{"formula": "Cu3MnP4O16", "sg": "Pm", "xc": "r2SCAN+U", "electron occupation of the 2p subshell per oxygen atom": 5.0, "centre of gravity of the occupied O 2p states with respect to the top of the valence band [eV]": -3.24}
{"formula": "PbCs2F8", "sg": "C2/m", "xc": "r2SCAN meta-GGA", "electron occupation of the 5p subshell per cesium atom": 6.0, "centre of gravity of the occupied Cs 5p states with respect to the top of the valence band [eV]": -4.09, "electron occupation of the 6s subshell per lead atom": 0.8, "centre of gravity of the occupied Pb 6s states with respect to the top of the valence band [eV]": -5.44, "electron occupation of the 6p subshell per lead atom": 0.6, "centre of gravity of the occupied Pb 6p states with respect to the top of the valence band [eV]": -2.03}